C15 YFe2 (space group Fd-3m); r2SCAN meta-GGA; average phonon frequency of the Y atoms: 143 cm-1; average phonon frequency of the Fe atoms: 164 cm-1
Mn2SnF6 (space group C2/m), 119Sn Mössbauer spectrum; r2SCAN meta-GGA; isomeric shift of Sn referred to CaSnO3 or SnO2: 4.59 mm/s; Sn Mössbauer ΔE_Q: -0.53 mm/s; electric field gradient V_zz at Sn: 6.30 ×10²¹ V/m²; η of the EFG at Sn: 0.36
Ga2NAs (space group P-4m2), applied [110]–[001] shear of +1.5%; HSE06 hybrid DFT; theoretical VBM–CBM gap: 0.57 eV
hexagonal GaN(11-20) on top of polar orthorhombic ZrO2(210); r2SCAN+rVV10 with HSE06 band edges; valence-band offset (film minus the substrate): 1.72 eV; conduction-band offset (film minus the substrate): -0.584 eV; vs experiment: the interface of GaN with ZrO2: valence band offset = 1 eV (GaN's edge is the higher, film, ZrO2 by atomic layer deposition, XPS), conduction band offset = 1.2 eV (ZrO2's edge is the higher, film, ZrO2 by atomic layer deposition, XPS)
Hf3Sn2O8 (space group Pc); r2SCAN meta-GGA; modulus of rigidity (G): 42 GPa; E-modulus: 100 GPa
NaGeN (space group R3m), (11-26) slab; r2SCAN+rVV10 (remark: may be polar); surface formation energy: 1.17 J m⁻²
PtPd9Ag2 (space group P4/mmm), neutral Ag antisite on the Pd site (site 4 of 4), 24 atoms/cell; r2SCAN meta-GGA; D(E) averaged from about 0.4 eV below to about 0.4 eV above E_F: 1.180 states/eV per atom
Ama2 Sr2SnS4(010) on I4/mcm Ba3SiO5(112), fit 2; r2SCAN+rVV10; work of separation: 1.21 J m⁻²; smallest cross-interface atomic separation: 2.43 angstrom; interface dipole: 2.04 eV